First-principles data

r²SCAN predicts that ZrMnGe (Pnma) has an energy given off on taking up N2 of 4.19 eV per molecule and a mass that the first step takes up as N2 of 5.1 %.